{"compound": "o-HfO2", "space_group": "Pca21", "system": "Sc-F pair (Sc_{Hf}–F_{O})", "method": "hybrid DFT (HSE06)", "E_b (F_{O} (q = +1) + Sc_{Hf} (q = 0) -> (F_{O}-Sc_{Hf}) (q = +1), isolated defects minus complex) [eV]": 0.28, "E_b (F_{O} (q = +1) + Sc_{Hf} (q = -1) -> (F_{O}-Sc_{Hf}) (q = 0), isolated defects minus complex) [eV]": 0.50, "E_b (F_{O} (q = -1) + Sc_{Hf} (q = -1) -> (F_{O}-Sc_{Hf}) (q = -2), isolated defects minus complex) [eV]": 0.25}
{"compound": "C", "space_group": "Fd-3m", "system": "B on C's site next to N on C's site", "method": "DFT (r2SCAN)", "E_b (B_{C} (q = -1) + N_{C} (q = +1) -> (B_{C}-N_{C}) (q = 0), isolated defects minus complex) [eV]": 2.20, "E_b (B_{C} (q = -1) + N_{C} (q = 0) -> (B_{C}-N_{C}) (q = -1), isolated defects minus complex) [eV]": 0.92}
{"compound": "4H-SiC", "space_group": "P63mc", "system": "O-B pair (O_{i}–B_{Si})", "method": "hybrid DFT (HSE06)", "remark": "B_Si–O_i can rearrange into a lower defect", "E_b (B_{Si} (q = -1) + O_{i} (q = +1) -> (B_{Si}-O_{i}) (q = 0), isolated defects minus complex) [eV]": 1.79, "E_b (B_{Si} (q = -1) + O_{i} (q = 0) -> (B_{Si}-O_{i}) (q = -1), isolated defects minus complex) [eV]": 1.15}
{"compound": "2H-MoS2", "system": "vacancy-Cl pair (V_{S}–Cl_{S})", "method": "hybrid DFT (HSE06)", "remark": "Cl_S–v_S(+1) has its parts in two layers", "E_b (Fermi level at the valence band maximum, isolated defects minus complex) [eV]": 0.00}
{"compound": "InGaZnO4 (indium gallium zinc oxide)", "space_group": "P2/m", "system": "vacancy-Sn pair (V_{In}–Sn_{In}), an ordered alloy", "method": "DFT (r2SCAN)", "remark": "the host may rearrange around Sn_In–v_In(+1); the host may rearrange around v_In(0)", "E_b (Sn_{In} (q = +1) + V_{In} (q = 0) -> (Sn_{In}-V_{In}) (q = +1), isolated defects minus complex) [eV]": 0.24}
{"compound": "quartz (SiO2)", "space_group": "P3221", "system": "O-O pair (O_{i}–O_{i})", "method": "hybrid DFT (HSE06)", "remark": "O_i–O_i(-3) is lower with its parts further apart; O_i–O_i(-3) may not be converged", "E_b (O_{i} (q = -2) + O_{i} (q = -1) -> (O_{i}-O_{i}) (q = -3), isolated defects minus complex) [eV]": -1.73}
{"compound": "cubic GaP", "system": "Zn-Si pair (Zn_{Ga}–Si_{Ga})", "method": "hybrid DFT (HSE06)", "E_b (Si_{Ga} (q = +1) + Zn_{Ga} (q = -1) -> (Si_{Ga}-Zn_{Ga}) (q = 0), isolated defects minus complex) [eV]": 0.37}
{"compound": "monoclinic ZrO2", "space_group": "P21/c", "system": "Ca on Zr's site next to La on Zr's site", "method": "DFT (r2SCAN)", "remark": "the host may rearrange around Ca_Zr–La_Zr(-1); the host may rearrange around Ca_Zr(0)", "E_b (Ca_{Zr} (q = 0) + La_{Zr} (q = -1) -> (Ca_{Zr}-La_{Zr}) (q = -1), isolated defects minus complex) [eV]": 0.77}
{"compound": "diamond cubic Si", "space_group": "Fd-3m", "system": "In-Au pair (In_{Si}–Au_{Si})", "method": "hybrid DFT (HSE06)", "E_b (Au_{Si} (q = +1) + In_{Si} (q = 0) -> (Au_{Si}-In_{Si}) (q = +1), isolated defects minus complex) [eV]": 1.46, "E_b (Au_{Si} (q = +1) + In_{Si} (q = -1) -> (Au_{Si}-In_{Si}) (q = 0), isolated defects minus complex) [eV]": 1.38, "E_b (Au_{Si} (q = 0) + In_{Si} (q = -1) -> (Au_{Si}-In_{Si}) (q = -1), isolated defects minus complex) [eV]": 0.91, "E_b (Au_{Si} (q = -1) + In_{Si} (q = -1) -> (Au_{Si}-In_{Si}) (q = -2), isolated defects minus complex) [eV]": 0.52}
{"compound": "zinc-blende SiGe", "space_group": "F-43m", "system": "B on Ge's site next to C on Si's site, an ordered alloy", "method": "hybrid DFT (HSE06)", "remark": "B_Ge–C_Si(-1) can rearrange into a lower defect; C_Si(0) can rearrange into a lower defect", "E_b (Fermi level at the valence band maximum, isolated defects minus complex) [eV]": -0.62, "E_b (Fermi level in the middle of the gap, isolated defects minus complex) [eV]": -0.62, "E_b (Fermi level at the conduction band minimum, isolated defects minus complex) [eV]": -0.62, "E_b (neutral defects, isolated defects minus complex) [eV]": -0.62}
{"compound": "HfZrO4 (hafnium zirconium oxide)", "space_group": "Pc", "system": "Y-Sc pair (Y_{Hf}–Sc_{Hf}), an ordered alloy", "method": "hybrid DFT (HSE06)", "remark": "the host may rearrange around Sc_Hf–Y_Hf(+2); the host may rearrange around Sc_Hf(+1); the host may rearrange around Y_Hf(+1)", "E_b (Sc_{Hf} (q = +1) + Y_{Hf} (q = +1) -> (Sc_{Hf}-Y_{Hf}) (q = +2), isolated defects minus complex) [eV]": 0.63}
{"compound": "wurtzite AlN", "space_group": "P63mc", "system": "S on N's site next to Zr on Al's site", "method": "hybrid DFT (HSE06)", "E_b (S_{N} (q = +1) + Zr_{Al} (q = +1) -> (S_{N}-Zr_{Al}) (q = +2), isolated defects minus complex) [eV]": -0.74, "E_b (S_{N} (q = +1) + Zr_{Al} (q = 0) -> (S_{N}-Zr_{Al}) (q = +1), isolated defects minus complex) [eV]": 0.38, "E_b (S_{N} (q = +1) + Zr_{Al} (q = -1) -> (S_{N}-Zr_{Al}) (q = 0), isolated defects minus complex) [eV]": 1.27, "E_b (S_{N} (q = 0) + Zr_{Al} (q = -1) -> (S_{N}-Zr_{Al}) (q = -1), isolated defects minus complex) [eV]": 1.02}